DFT results

Calculations on Ca2MgN2 in No. 14 with DFT (r2SCAN) yield a single-axis rms displacement u_rms (Ca, 0 K) of 0.048 Å, a single-axis rms displacement u_rms (Mg, 0 K) of 0.052 Å and a single-axis rms displacement u_rms (N, 0 K) of 0.059 Å.

With DFT (r2SCAN), we obtain for BaSrEuBiO6 in No. 2 a magnitude of the Eu spin magnetic moment with spin-orbit coupling of 5.89 Bohr magnetons and a total m_s (with SOC) of 5.98 μB per formula unit.

With DFT (r2SCAN), we obtain for NbPtSi in P-62m a niobium electric field gradient (V_zz) of -6.16 ×10²¹ V/m², a Nb quadrupolar asymmetry parameter η_Q of 0.32, a modulus of the niobium nuclear quadrupole coupling e²Qq/h of 47.7 MHz and a maximum niobium nuclear quadrupole resonance (NQR) frequency of 7.88 MHz.

With DFT (r2SCAN), we obtain for SrZrPt2Ga2 in No. 164 (remark: metallic, and in good metals electrons carry most of the heat) a Pugh's ratio B/G of 2.65, a longitudinal acoustic velocity of 3.81 km/s, a shear sound velocity of 1.91 km/s, a Debye sound velocity v_D of 2.14 km/s, a Debye temperature (Θ_D) of 232 K and a minimum lattice thermal conductivity κ_min of 0.56 W/mK.

Calculations on LaI2Cl in No. 87 with DFT (r2SCAN) yield a mass density of 4.56 g/cm^3, a decomposition energy (negative if stable) of 10 meV atom⁻¹ and an energy of cohesion of 4.04 eV per atom.

With DFT (r2SCAN), we obtain for Cs4SrU3O12 in No. 229 an E_f of -3.00 eV per atom.

With MACE-MPA-0 (machine-learned potential), we obtain for TiRu2RhAl2 in Cmmm (+1.2% uniaxial strain along [010]) an E(ε) − E(0) of 1.887 meV atom⁻¹ and an axial stress under uniaxial loading (tensile positive) of 3.619 GPa.

With r²SCAN with spin–orbit coupling, we obtain for conduction electrons in BaZnTiSe4 in No. 125 a thermopower S with 1e+18 carriers/cm³ at 900 K of -776 μV K⁻¹, a thermopower S with 1e+19 carriers/cm³ at 900 K of -578 μV K⁻¹, a thermopower S with 1e+20 carriers/cm³ at 900 K of -382 μV K⁻¹ and a thermopower S with 1e+21 carriers/cm³ at 900 K of -194 μV K⁻¹.

Calculations on Tl2Ge4O9 in No. 176 with DFT (r2SCAN) yield an atomic volume of 14.1 Å3/atom.

With hybrid DFT (HSE06), we obtain for TiFe3Si2 in No. 164 a calculated E_g^dir of 1.27 eV and a calculated fundamental gap including spin–orbit effects of 1.22 eV.

Calculations on La2Pd3AgSn4 in P-4m2 with DFT (r2SCAN) yield a La 5d projected DOS at the Fermi level (states/eV per La atom) of 0.69, a La 4f projected DOS at the Fermi level (states/eV per La atom) of 0.10, a Pd 4d projected DOS at the Fermi level (states/eV per Pd atom) of 0.23, an Ag 4d projected DOS at the Fermi level (states/eV per Ag atom) of 0.070, a Sn 5s projected DOS at the Fermi level (states/eV per Sn atom) of 0.055 and a Sn 5p projected DOS at the Fermi level (states/eV per Sn atom) of 0.40.

With PET-MAD-S 1.6+D3(BJ) (machine-learned potential), we obtain for FrK4Br5 in No. 71 a Voigt–Reuss–Hill shear modulus of 7.74 GPa, a VRH Young's modulus of 19.70 GPa, a ν_VRH of 0.272, a longitudinal wave speed c_L in a polycrystal of 2.717 km/s, a polycrystalline transverse sound velocity of 1.520 km/s and a θ_D from elastic constants of 149.0 K.

Calculations on W at the Cr position (WCr) in CrRu3 in No. 187 (substitution level 1/9) with DFT (r2SCAN) yield a substitutional energy of -0.32 eV.

With DFT (r2SCAN), we obtain for antimony trisulfide in No. 167 a median optical transition energy of 3.749 eV.

With PBEsol+DMFT at 600 K, we obtain for Ca3YTiNb3O12 in No. 7 (double counting: following, bands: pbesol, kelvin: 600) a magnetic-ion PDOS normalized to the total DOS at the poorer DMFT gap edge (0 when the gap is absent or determined by a wide band) of 0.00 %.

Calculations on conduction electrons in rubidium hydrosulfide in No. 11 with HSE06 with spin–orbit coupling yield a thermopower S with 1e+18 carriers/cm³ at 300 K of -373 μV K⁻¹, a thermopower S with 1e+19 carriers/cm³ at 300 K of -185 μV K⁻¹ and a thermopower S with 1e+20 carriers/cm³ at 300 K of -55 μV K⁻¹.

Calculations on palladium nitrate in No. 14 with r²SCAN and r²SCAN+rVV10 yield an ε(0) of 5.0.

Calculations on Sr3(AsO4)2 in R-3m with DFT (r2SCAN) yield a modulus of elasticity in shear of 44.3 GPa, an elastic modulus of 115 GPa, a Poisson's coefficient ν of 0.29, a mass density of 4.96 g/cm^3, a bulk modulus B of 90.4 GPa and a universal anisotropy index (5G_V/G_R + K_V/K_R − 6) of 0.28.

Calculations on BeCdGeS3O in P1 with DFT (r2SCAN) yield an ε_∞ (isotropic average) of 5.184 and a zero-frequency electronic refractive index (directional average) of 2.277.

Calculations on In(NH3)(NH2)F2 in P21/c with r²SCAN+rVV10 yield an elastic modulus c44 of 17.1 GPa, an elastic modulus c55 of 26.7 GPa, an elastic modulus c66 of 15.1 GPa, an elastic modulus c15 of 3.2 GPa, an elastic modulus c25 of 10.5 GPa and an elastic modulus c35 of 4.4 GPa.

With DFT (r2SCAN), we obtain for LaSiBO5 in No. 144 an electron effective mass along [001] of 44 m₀.

Calculations on a-Hf20.9Ta7.1Zr4.2O67.8 with r²SCAN with HSE06's shift (remark: a learned potential made the glass) yield a calculated Tauc optical gap of 4.99 eV and a refractive index at 633 nm of 2.112.

Calculations on YBO3 in R-3c with DFT (r2SCAN) yield an yttrium electric field gradient (V_zz) of -5.07 ×10²¹ V/m², an Y quadrupolar asymmetry parameter η_Q of 0.00, a boron electric field gradient (V_zz) of 2.72 ×10²¹ V/m², a B quadrupolar asymmetry parameter η_Q of 0.00, a modulus of the boron nuclear quadrupole coupling e²Qq/h of 2.67 MHz and a maximum boron nuclear quadrupole resonance (NQR) frequency of 1.34 MHz.

Calculations on a neutral Cd-on-K antisite defect (CdK) (8-fold site) in potassium hexachlorocadmate in No. 167 (44-atom cell, μ_i = μ_i(pure element)) with PET-OMat-S (machine-learned potential) yield an energy of formation of 3.44 eV.

With DFT (PBEsol), we obtain for Mg2CdZnTe4 in Pmm2 an ε(0) of 9.7.

With r²SCAN with HSE06's shift, we obtain for amorphous In71Zn18Ga11 oxide (remark: a learned potential made the glass) a refractive index at 633 nm of 2.138.

Calculations on Te vacancy in Ba5SnTe6 in C2/m (site 4i at 0.26 0 0.74, in the growth that favours it most) with r²SCAN+rVV10 with HSE06 band edges (remark: further charges may be stable) yield an E_form at the VBM (q = +2) of 0.07 eV, an E_form at the VBM (q = +1) of 1.57 eV and an E_form at the VBM (q = 0) of 3.39 eV.

With DFT (r2SCAN), we obtain for GdHg3 in No. 194 a mean Bader charge on gadolinium atoms of 1.59 e and a mean Bader charge on mercury atoms of -0.53 e.

Calculations on interstitial Y (Y_i) in LuY3O6 in No. 5 (in the growth regime where the defect forms most readily) with r²SCAN with HSE06 band edges (remark: further charges may be stable) yield a formation energy with the Fermi level at midgap of 0.21 eV.

With DFT (PBEsol), we obtain for TaW2Pb in No. 40 an E_f of 0.50 eV per atom.

Calculations on quartz-type aluminum arsenate with Boltzmann equation in r²SCAN yield a Wigner coherence term as a fraction of the total lattice thermal conductivity at 300 K (r2SCAN, Boltzmann transport) of 10.04 %, a lattice thermal conductivity anisotropy κ_max/κ_min at 300 K (r2SCAN) of 2.09, a smallest principal value of the lattice thermal conductivity tensor at 300 K calculated with the r²SCAN functional of 3.23 W/mK, a mode-averaged phonon linewidth normalized by frequency at 300 K with the r2SCAN meta-GGA of 2.0 % and an average κ_L at 300 K (BTE, r2SCAN) of 4.40 W/mK.

With r²SCAN with spin–orbit coupling, we obtain for Ba3Al3P5 in R-3c a thermoelectric power of the undoped crystal at 900 K of 126 μV K⁻¹.